formula & space group & functional & αh & average ħω_LO [meV] \\
\hline
BaLa2PdO5 & P4/mbm, no. 127 & DFT-r2SCAN & 6.08 & 46 \\
Ba3Sr9Al4O16F4 & P422, no. 89 & DFT-r2SCAN & 6.09 & 51 \\